DFT results

| formula | space group | case | method | result | experimental value |
|---|---|---|---|---|---|
| jamesonite Pb4FeSb6S14 | - | - | PBE0 | computed min. direct gap 2.71 eV | - |
| triclinic La4As2O9 | P1 | - | r²SCANh | computed min. direct gap 4.20 eV; computed E_gap with SO coupling 3.94 eV; crystallographic density Dx 4.74 g/cm^3; formation energy with respect to competing phases 134 meV/atom | - |
| CsReO4 | Pnma | - | PBE0 | computed min. direct gap 7.11 eV; crystallographic density Dx 4.62 g/cm^3; formation energy with respect to competing phases 8 meV/atom | density = 4.99 g/cm³ (orthorhombic H0_4) |
| cubic Fr2TlYF6 | Fm-3m | - | HSE06 hybrid DFT | computed min. direct gap 6.24 eV; computed E_gap with SO coupling 5.75 eV; computed SOC-corrected minimum direct gap 5.98 eV | - |
| monoclinic BaGa2UBr8 | P2/m | - | HSE06 hybrid DFT | computed min. direct gap 2.26 eV | - |
| tetragonal BaCuSF | P4/nmm | on the r2SCAN structure | DD-RSH-CAM with spin-orbit coupling | computed min. direct gap 3.74 eV | band gap = 3.2 eV (298 K, bulk sample, undoped) |
| hexagonal RbMnBr3 | P6_3/mmc | - | HSE06 hybrid DFT | computed min. direct gap 4.63 eV | - |
| rhombohedral Li8MnO6 | R-3 | - | HSE06 hybrid DFT | computed min. direct gap 4.07 eV | - |